Calculated properties

We ran GGA-PBEsol on Co3AgSn3 in Cm and found that its average first-shell bond length around the Co site is 2.603 Å.